Calculated properties

Formula & Symmetry & Functional & Cu d-band centre (occupied states only) [eV] \\
\hline
Heusler Rh2CuSn & Fm-3m & r²SCAN & -2.33 \\